First-principles data

With r²SCAN+rVV10, we obtain for Pt3RhCoLa (#74) (remark: not the ground state) a unit cell volume of 423.6 Å³ and a number of atoms in the cell of 24. Calculations on Th2CuAsN2 (#194) with r²SCAN yield a unit cell volume of 217.2 Å³ and a number of atoms in the cell of 12. With r²SCAN, we obtain for ScCaIO6 (#163) a conventional cell volume (Z = 2) of 239.2 Å³. Calculations on Mo5W3 (#10) with EAM (force field) yield a unit cell volume of 126.6 Å³ and a number of atoms in the cell of 8. Calculations on Pt3Au (#47) with PET-MAD-S 1.6 (machine-learned potential) yield a unit cell volume of 63.66 Å³ and a number of formula units Z of 1. Calculations on NaCl-type YbSe with BLYP yield a unit cell volume of 215.8 Å³, a number of formula units Z of 4 and a volume per atom of 26.97 Å³. With rev-vdW-DF2, we obtain for realgar (AsS) (#14) a unit cell volume (32 atoms) of 779.8 Å³. With r²SCAN, we obtain for CSi3 (#115) a unit cell volume of 58.74 Å³ and a number of atoms in the cell of 4. Calculations on InPdY2Si4 (#123) with GGA-PBE yield a cell volume V (Z = 1) of 150.7 Å³. With r²SCAN, we obtain for Ni2ZrHfGe4 (#99) a unit cell volume of 127.7 Å³ and a number of formula units Z of 1. With r²SCAN, we obtain for Ni7PdCu4Sn4 (Pmmm) a volume of the conventional unit cell (16 atoms) of 212.6 Å³ and a volume per atom of 13.29 Å³. With PET-OMAD-S (machine-learned potential), we obtain for Cu3MgB (#194) a cell volume V (10 atoms) of 117.8 Å³.